formula, symmetry, functional, result
potassium carbide KC9, No. 166, "PET-MAD, harmonic (on a structure that the potential relaxed and DFT didn't)", "first phononic band gap edge ratio from a machine-learned interatomic potential (upper/lower, 1 when there is no gap) 1; zero-point vibrational energy (ZPVE) from a machine-learning interatomic potential 128.8 meV atom⁻¹; vibrational entropy at 298 K from a machine-learning potential 103 J/(mol K); harmonic vibrational heat capacity at T = 298 K using a machine-learning force field (MLFF) 119 J/(mol K)"
delafossite YCuO2, R-3m, PET-OMAD-S (machine-learned potential), entropy at 298.15 K 93.52 J/(mol K)